First-principles data

compound & space group & method & result \\
\hline
Cu2ZnVS4 & I-42m & DFT-r2SCAN & density 4.186 g/cm³; mean distance to the nearest neighbour 2.269 Å; lattice constant a 5.318 Å; lattice constant c 10.43 Å; mean distance from the V site to its 4 nearest neighbours 2.250 Å \\
Ag4Se & P21/c & r2SCAN+rVV10 & density 9.17 g/cm³; energy above competing phases 16 meV/atom; cohesive energy 3.13 eV/atom; states at Fermi level 0.15 per eV per atom \\
Ir2B & P63/mmc & DFT-r2SCAN & density 18.48 g/cm³; energy above competing phases 47 meV/atom; cohesive energy 6.97 eV/atom; states at Fermi level 0.60 per eV per atom \\
CaCd$_{3}$O$_{4}$ & Cmmm & DFT-r2SCAN & density 6.95 g/cm³; energy above competing phases 2 meV/atom \\